Ba2STe (P4/mmm) by GGA-PBEsol -> minimum optical phonon frequency ω_min at the Γ point (imaginary modes negative) 41.34 cm^-1
V2Nb2CN (P3m1) by GGA-PBEsol -> minimum optical phonon frequency ω_min at the Γ point (imaginary modes negative) 83.51 cm^-1